| Formula | Space group | System | Theory | Remark | Result |
|---|---|---|---|---|---|
| Ag6InO8(NO3) | #42 | - | r2SCAN | - | density 6.53 g/cm³ |
| chalcopyrite BeSiAs2 | - | - | diffusion Monte Carlo on cohesion (with LDA's fixed nodes, against r2SCAN) | - | correction by diffusion Monte Carlo to the cohesive energy -0.09 eV per atom |
| LuBi3O6 | R-3 | Co on Lu's site, site 3a at 0 0 0, in the growth that favours it most | r2SCAN with HSE06 band edges | further charges may be stable; Its formation energy is below zero at every Fermi level, so either the crystal takes up this defect in bulk, or a competing phase that would limit it isn't listed | formation energy with Fermi level at valence band top (charge +2) -1.65 eV; formation energy with Fermi level at valence band top (charge +1) -1.13 eV; formation energy with Fermi level at valence band top (charge 0) -0.29 eV; formation energy with Fermi level at valence band top (charge -1) 1.43 eV; formation energy with Fermi level at valence band top (charge -2) 4.59 eV |
| CuAu3Ga2Al2Te8 | P-4 | temperature: 300 | r2SCAN | - | mean lattice thermal conductivity with one isotope of each element at 300 K by the Boltzmann equation in r2SCAN 0.40 W/(m K); share of the heat-carrying phonons' scattering that is by four-phonon collisions at 300 K by the Boltzmann equation in r2SCAN 28.1 %; free path beyond which half of the heat is carried at 300 K by the Boltzmann equation in r2SCAN 5.9 nm |
| TaAg8 | I4/mmm | -0.8% biaxial strain in the (001) plane | PBEsol | - | lattice constant a 8.755 Å; lattice constant c 3.928 Å; density 11.51 g/cm³; mean distance to the nearest neighbour 2.835 Å; shortest distance from Ag to its first shell of neighbours 2.829 Å; longest distance from Ag to its first shell of neighbours 2.946 Å |
| cadmium beryllium telluride Cd2BeTe3 | #33 | - | r2SCAN+rVV10 | - | formation energy -0.48 eV per atom |
| MgSnAsP | #9 | - | r2SCAN and r2SCAN+rVV10 | - | largest Pockels coefficient 3.83 pm/V; largest n3r 100 pm/V; largest n3r over the permittivity along the field 8.92 pm/V |
| MgHfPd2 | Fm-3m | - | r2SCAN | metallic, and in good metals electrons carry most of the heat | bulk over shear modulus 3.11; longitudinal sound speed 4.44 km/s; transverse sound speed 2.11 km/s; mean sound speed 2.37 km/s; Debye temperature 275 K; minimum lattice thermal conductivity 0.73 W/(m K) |
| CaP7 | P21/c | - | HSE06 with spin–orbit coupling | - | undoped carriers of each sign (900 K) 8.3e+15 per cm³ |
| Na2CuSiS4 | #82 | - | r2SCAN | - | effective density of valence states at 300 K 1.7e+20 per cm³; distance to the next valence band of its spin 0.00 eV; distance to the valence top of the other spin 0.06 eV |
| NdPd2Si2 | I4/mmm | - | r2SCAN | - | nearest neighbours (Si–Si) 2.38 Å; nearest neighbours (Pd–Si) 2.47 Å; nearest neighbours (Nd–Si) 3.21 Å |
| samarium chromium oxide SmCrO3 | #62 | - | LDA | - | formation energy -3.06 eV per atom |
| Zn2SnGeP4 (101) | #82 | terminated by a half-occupied layer of P, with Zn, P and Ge beneath, from the bulk band edges | r2SCAN | - | surface ionization energy 5.09 eV |
| Hf3Zr3AgSb2 | P-62m | - | PET-OMat-S (machine-learned potential) | - | shear modulus (Hill average) 43.42 GPa; Young's modulus (Hill average) 115.5 GPa; elastic constant C11 190.0 GPa; elastic constant C12 76.61 GPa; elastic constant C13 102.3 GPa; elastic constant C33 112.4 GPa |
| intermetallic CoFeAl | #107 | - | revTPSS | - | magnetic moment 1.16 μB per atom |
| Cd4ScAlO7 | P63/mmc | - | SevenNet-0 (machine-learned potential) | - | shear modulus (Hill average) 25.10 GPa; Young's modulus (Hill average) 70.30 GPa; elastic constant C11 145.6 GPa; elastic constant C12 94.18 GPa; elastic constant C13 96.12 GPa; elastic constant C33 207.6 GPa |